When VNi3Ga2 in P4/mmm is calculated with DFT-r2SCAN, the plasma frequency is 4.05 eV, the rms Fermi velocity is 3.59 ×10⁵ m/s, the resistivity times mean free path is 11.8 ×10⁻¹⁶ Ω m², the lowest plasma frequency is 3.49 eV, the highest plasma frequency is 4.31 eV and the resistivity times mean free path along best axis is 10.1 ×10⁻¹⁶ Ω m².
We ran DFT-r2SCAN on Sc4Ni2RhIn in R-3m and found that its plasma frequency is 2.14 eV, its rms Fermi velocity is 3.26 ×10⁵ m/s, its resistivity times mean free path is 39.0 ×10⁻¹⁶ Ω m², its lowest plasma frequency is 2.06 eV, its highest plasma frequency is 2.29 eV and its resistivity times mean free path along best axis is 35.0 ×10⁻¹⁶ Ω m².
When La2CuAs3O in Pnma is calculated with DFT-r2SCAN, the plasma frequency is 2.35 eV, the rms Fermi velocity is 6.55 ×10⁵ m/s, the resistivity times mean free path is 62.6 ×10⁻¹⁶ Ω m², the lowest plasma frequency is 0.11 eV, the highest plasma frequency is 3.44 eV and the resistivity times mean free path along best axis is 32.3 ×10⁻¹⁶ Ω m².
We ran DFT-r2SCAN on Sr3Au4Zn2In2 in P-3m1 and found that its plasma frequency is 4.63 eV, its rms Fermi velocity is 6.67 ×10⁵ m/s, its resistivity times mean free path is 16.9 ×10⁻¹⁶ Ω m², its lowest plasma frequency is 3.02 eV, its highest plasma frequency is 5.25 eV and its resistivity times mean free path along best axis is 13.6 ×10⁻¹⁶ Ω m².
We ran DFT-r2SCAN on LaNi2Ge in P63/mmc and found that its plasma frequency is 4.57 eV, its rms Fermi velocity is 4.79 ×10⁵ m/s, its resistivity times mean free path is 12.5 ×10⁻¹⁶ Ω m², its lowest plasma frequency is 2.75 eV, its highest plasma frequency is 5.25 eV and its resistivity times mean free path along best axis is 9.58 ×10⁻¹⁶ Ω m².
We ran DFT-r2SCAN on Nb5SnGe2 in I4/mcm and found that its plasma frequency is 3.58 eV, its rms Fermi velocity is 4.20 ×10⁵ m/s, its resistivity times mean free path is 17.1 ×10⁻¹⁶ Ω m², its lowest plasma frequency is 3.31 eV, its highest plasma frequency is 4.08 eV and its resistivity times mean free path along best axis is 13.9 ×10⁻¹⁶ Ω m².
We ran DFT-r2SCAN on LaNi4As2 in R-3m and found that its plasma frequency is 3.93 eV, its rms Fermi velocity is 3.87 ×10⁵ m/s, its resistivity times mean free path is 12.9 ×10⁻¹⁶ Ω m², its lowest plasma frequency is 2.24 eV, its highest plasma frequency is 4.55 eV and its resistivity times mean free path along best axis is 9.55 ×10⁻¹⁶ Ω m².
When Y6CoRh2 in P21/c is calculated with DFT-r2SCAN, the plasma frequency is 1.79 eV, the rms Fermi velocity is 2.01 ×10⁵ m/s, the resistivity times mean free path is 34.4 ×10⁻¹⁶ Ω m², the lowest plasma frequency is 1.63 eV, the highest plasma frequency is 1.98 eV and the resistivity times mean free path along best axis is 29.4 ×10⁻¹⁶ Ω m².
We ran DFT-r2SCAN on EuNb2V2O11 in R-3m and found that its plasma frequency is 0.78 eV, its rms Fermi velocity is 0.77 ×10⁵ m/s, its resistivity times mean free path is 99.4 ×10⁻¹⁶ Ω m², its lowest plasma frequency is 0.36 eV, its highest plasma frequency is 0.92 eV and its resistivity times mean free path along best axis is 75.1 ×10⁻¹⁶ Ω m².
We ran DFT-r2SCAN on Hf3Ti2Zn in Cmmm and found that its plasma frequency is 2.17 eV, its rms Fermi velocity is 1.94 ×10⁵ m/s, its resistivity times mean free path is 22.0 ×10⁻¹⁶ Ω m², its lowest plasma frequency is 1.13 eV, its highest plasma frequency is 2.67 eV and its resistivity times mean free path along best axis is 14.0 ×10⁻¹⁶ Ω m².
We ran DFT-r2SCAN on Nb6RuIr in Pm-3 and found that its plasma frequency is 4.71 eV, its rms Fermi velocity is 5.36 ×10⁵ m/s and its resistivity times mean free path is 12.5 ×10⁻¹⁶ Ω m².
When V4Mo3Fe in P4/mmm is calculated with DFT-r2SCAN, the plasma frequency is 4.78 eV, the rms Fermi velocity is 4.56 ×10⁵ m/s, the resistivity times mean free path is 10.7 ×10⁻¹⁶ Ω m², the lowest plasma frequency is 3.11 eV, the highest plasma frequency is 5.43 eV and the resistivity times mean free path along best axis is 8.46 ×10⁻¹⁶ Ω m².
We ran DFT-r2SCAN on DyCoSi2 in Cmcm and found that its plasma frequency is 4.68 eV, its rms Fermi velocity is 5.59 ×10⁵ m/s, its resistivity times mean free path is 12.9 ×10⁻¹⁶ Ω m², its lowest plasma frequency is 2.72 eV, its highest plasma frequency is 5.79 eV and its resistivity times mean free path along best axis is 8.65 ×10⁻¹⁶ Ω m².
We ran DFT-r2SCAN on Pt5ZnGe in P4/mmm and found that its plasma frequency is 5.28 eV, its rms Fermi velocity is 5.31 ×10⁵ m/s, its resistivity times mean free path is 10.5 ×10⁻¹⁶ Ω m², its lowest plasma frequency is 4.79 eV, its highest plasma frequency is 5.50 eV and its resistivity times mean free path along best axis is 9.95 ×10⁻¹⁶ Ω m².
We ran DFT-r2SCAN on Sr6MgCu in Amm2 and found that its plasma frequency is 2.09 eV, its rms Fermi velocity is 2.94 ×10⁵ m/s, its resistivity times mean free path is 36.4 ×10⁻¹⁶ Ω m², its lowest plasma frequency is 1.91 eV, its highest plasma frequency is 2.34 eV and its resistivity times mean free path along best axis is 29.1 ×10⁻¹⁶ Ω m².
When Sc6BiP2S3 in C2/m is calculated with DFT-r2SCAN, the plasma frequency is 3.27 eV, the rms Fermi velocity is 4.57 ×10⁵ m/s, the resistivity times mean free path is 22.2 ×10⁻¹⁶ Ω m², the lowest plasma frequency is 2.32 eV, the highest plasma frequency is 3.92 eV and the resistivity times mean free path along best axis is 16.2 ×10⁻¹⁶ Ω m².
We ran DFT-r2SCAN on ZrRhIn5 in P4/mmm and found that its plasma frequency is 4.89 eV, its rms Fermi velocity is 7.61 ×10⁵ m/s, its resistivity times mean free path is 16.2 ×10⁻¹⁶ Ω m², its lowest plasma frequency is 3.55 eV, its highest plasma frequency is 5.43 eV and its resistivity times mean free path along best axis is 13.3 ×10⁻¹⁶ Ω m².
We ran DFT-r2SCAN on Y2TiZnAs2O2 in P-4m2 and found that its plasma frequency is 2.48 eV, its rms Fermi velocity is 3.27 ×10⁵ m/s, its resistivity times mean free path is 27.5 ×10⁻¹⁶ Ω m², its lowest plasma frequency is 0.60 eV, its highest plasma frequency is 3.00 eV and its resistivity times mean free path along best axis is 18.8 ×10⁻¹⁶ Ω m².
When Li3MnCr2Se6 in C2/m is calculated with DFT-r2SCAN, the plasma frequency is 1.28 eV, the rms Fermi velocity is 1.77 ×10⁵ m/s, the resistivity times mean free path is 60.7 ×10⁻¹⁶ Ω m², the lowest plasma frequency is 1.01 eV, the highest plasma frequency is 1.67 eV and the resistivity times mean free path along best axis is 37.8 ×10⁻¹⁶ Ω m².
We ran DFT-r2SCAN on ZrNb2Ga4 in I4/mmm and found that its plasma frequency is 2.44 eV, its rms Fermi velocity is 4.37 ×10⁵ m/s, its resistivity times mean free path is 39.1 ×10⁻¹⁶ Ω m², its lowest plasma frequency is 2.42 eV, its highest plasma frequency is 2.45 eV and its resistivity times mean free path along best axis is 39.0 ×10⁻¹⁶ Ω m².
We ran DFT-r2SCAN on Mg8Pd2Ag in C2/m and found that its plasma frequency is 6.27 eV, its rms Fermi velocity is 9.71 ×10⁵ m/s, its resistivity times mean free path is 12.7 ×10⁻¹⁶ Ω m², its lowest plasma frequency is 5.51 eV, its highest plasma frequency is 6.77 eV and its resistivity times mean free path along best axis is 10.9 ×10⁻¹⁶ Ω m².
We ran DFT-r2SCAN on MgRhAl11 in C2/m and found that its plasma frequency is 5.85 eV, its rms Fermi velocity is 7.59 ×10⁵ m/s, its resistivity times mean free path is 11.7 ×10⁻¹⁶ Ω m², its lowest plasma frequency is 4.94 eV, its highest plasma frequency is 6.62 eV and its resistivity times mean free path along best axis is 9.45 ×10⁻¹⁶ Ω m².
We ran DFT-r2SCAN on Zr3Al4C6 in R-3m and found that its plasma frequency is 2.56 eV, its rms Fermi velocity is 4.48 ×10⁵ m/s, its resistivity times mean free path is 38.2 ×10⁻¹⁶ Ω m², its lowest plasma frequency is 0.85 eV, its highest plasma frequency is 3.07 eV and its resistivity times mean free path along best axis is 26.8 ×10⁻¹⁶ Ω m².
When ZrTiAl2 in P4/mmm is calculated with DFT-r2SCAN, the plasma frequency is 4.75 eV, the rms Fermi velocity is 4.39 ×10⁵ m/s, the resistivity times mean free path is 10.2 ×10⁻¹⁶ Ω m², the lowest plasma frequency is 4.02 eV, the highest plasma frequency is 5.08 eV and the resistivity times mean free path along best axis is 8.92 ×10⁻¹⁶ Ω m².